Calculated properties

[optB86b-vdW] Ba4LiSbTe3 (space group P3m1, #156): net magnetic moment = 0.00 μB/formula unit
[DFT-PBEsol] SnTiF6 (space group C2, #5): net magnetic moment = 0.00 μB/formula unit
[DFT-r2SCAN] CuIr (space group P4/nmm, #129): net magnetic moment = 0.00 μB/formula unit
[DFT-HSE06] Lu3K2CsO6 (space group C2/m, #12): net magnetic moment = 0.00 μB/formula unit
[HSE06+D3] RbZnInAs2 (space group Pnma): net magnetic moment = 0.00 μB/formula unit
[PBEsol+SOC] AlFeRuRe (space group F-43m, #216) (remark: another spin order may be lower): net magnetic moment = 1.59 μB/formula unit
[r²SCAN+U] V6KO11 (space group P21, #4): net magnetic moment = 9.0 μB/formula unit
[DFT-r2SCAN] keutschite (Cu2AgAsS4): net magnetic moment = 0.00 μB/formula unit
[r²SCANh] Bi3KO6 (space group R3, #146): net magnetic moment = 0.00 μB/formula unit
[DFT-HSE06] InGeTe3 (space group R-3, #148): net magnetic moment = 0.00 μB/formula unit
[DFT-r2SCAN] In5RhMg2 (space group Cmcm, #63): net magnetic moment = 0.00 μB/formula unit
[r²SCAN+rVV10] MnCaBr6 (space group C2, #5) (remark: another spin order may be lower): net magnetic moment = 3.00 μB/formula unit
[DFT-PBE] Co4PrB3 (space group P4/nbm, #125) (remark: 4f moments left out): net magnetic moment = 0.00 μB/formula unit
[DFT-r2SCAN] AlTiZr (space group P63/mmc, #194): net magnetic moment = 0.00 μB/formula unit
[DFT-PBE] AlPtY (space group Pnma, #62): net magnetic moment = 0.00 μB/formula unit
[r²SCAN+rVV10] Cu4MnSe4 (space group I-42m): net magnetic moment = 3.23 μB/formula unit